{"formula": "Cd2As3I", "sg": "C2/c", "xc": "HSE06+SOC", "intrinsic thermopower at 900 K with a scattering rate proportional to the density of states [uV/K]": -766}